Calculated properties

Ca2PtO4 (space group Cmmm) / DFT (r2SCAN) / incompressibility 106 GPa